K2HfSi3O9 (P6_3/m, No. 176)
functional: GGA-PBEsol
total magnetic moment: 0.00 μB per formula unit

Be12Cr (I4/mmm, No. 139)
functional: GGA-PBE
magnetic moment per formula unit: 1.52 μB

Mn2TeO4 (P2_1/c, No. 14)
functional: PBE+U
magnetic moment: 0.00 μB per formula unit

Ni4Si3 (I4/mmm, No. 139)
functional: r²SCAN
net moment per formula unit: 0.00 μB

Li2ZnF4 (P4_122, No. 91)
functional: r²SCAN
net magnetic moment: 0.00 μB/formula unit

Bi16CrTi15O56 (P-1, No. 2)
functional: r²SCAN
remark: the magnetic order is undecided
total spin moment per formula unit: 2.00 μB

Sr2Hf3O8 (C2/m)
functional: r²SCAN+rVV10
magnetic moment per formula unit: 0.00 μB

MgNiO3 (P-31c, No. 163)
functional: r²SCAN+U+rVV10
magnetic moment per formula unit: 0.00 μB

Ba3Sn2P4 (P2_1/c, No. 14)
functional: r²SCAN+rVV10
net magnetic moment: 0.00 μB per formula unit

Ba3GdRu2O9 (P6_3/mmc, No. 194)
functional: r²SCAN
total magnetic moment per formula unit: 0.00 Bohr magnetons

praseodymium tetraboride (P4/mbm, No. 127)
functional: GGA-PBEsol
remark: other calculations of this phase find no net moment
magnetic moment: 1.88 μB/formula unit

HfZr3V2 (Fd-3m, No. 227)
functional: GGA-PBE
magnetic moment: 0.00 μB per formula unit

BaTiO3 (P4/mbm)
functional: r²SCAN
magnetic moment: 0.00 μB/formula unit

LaScN2 (C2/m, No. 12)
functional: r²SCAN
magnetic moment per formula unit: 0.00 μB

FePt2Pd (Pmmm)
functional: PBEsol+SOC
remark: another spin order may be lower
total magnetic moment: 3.63 μB per formula unit

HfOTe (P4/nmm, No. 129)
functional: r²SCAN
total moment μ_tot: 0.00 μB per formula unit

vanadium(III) oxyfluoride (Pna2_1, No. 33)
functional: r²SCAN+U
net moment: 2.00 μB/formula unit

Rb2PbCr2O8 (R-3m, No. 166)
functional: r²SCAN+rVV10
total spin moment: 0.00 μB/formula unit

beryllium arsenide (I-42d, No. 122)
functional: r²SCAN+rVV10
magnetic moment: 0.00 μB per formula unit

AuMnS2 (R-3m, No. 166)
functional: LDA
magnetic moment per formula unit: 0.00 μB

Tl2NiF5 (Cmcm, No. 63)
functional: r²SCAN
magnetic moment: 0.00 μB/formula unit

dicalcium stannate (Pbam, No. 55)
functional: r²SCAN+rVV10
magnetic moment: 0.00 μB per formula unit

Ba2Co6P5 (I4/mmm, No. 139)
functional: GGA-PBE
net magnetic moment: 0.3 μB per formula unit

ScV3O4Br4 (Fmm2)
functional: HSE06+D3(BJ)
remark: another spin order may be lower
net moment per formula unit: 6.0 μB

NdCd (Pm-3m)
functional: r²SCAN+SOC
remark: doubtful: differences from other cells or methods may come from unequal k-meshes, smearings or other settings
net moment: 3.78 μB/formula unit

MnFePd3Ni3 (P-4m2, No. 115)
functional: GGA-PBEsol
remark: another spin order may be lower
magnetic moment: 9.71 μB per formula unit

HfV2H (P6_3/mmc, No. 194)
functional: GGA-PBE
net moment per formula unit: 0.00 μB

PNTe (P-62m, No. 189)
functional: r²SCAN+rVV10
total spin moment: 0.00 μB/formula unit

CaCoO2 (P4/mmm, No. 123)
functional: GGA-PBE
remark: another spin order may be lower
total magnetic moment: 1.65 μB/formula unit

Sc3TiMnP5 (P4/nmm, No. 129)
functional: r²SCAN+rVV10
remark: the magnetic order is undecided
net moment: 4.12 μB/formula unit

MnVSe3 (P2_1/m, No. 11)
functional: TM
magnetic moment per formula unit: 0.00 μB

VSn2TaTe2Se6 (Pm, No. 6)
functional: HSE06+D3(BJ)
remark: another spin order may be lower
total moment μ_tot: 2.21 μB per formula unit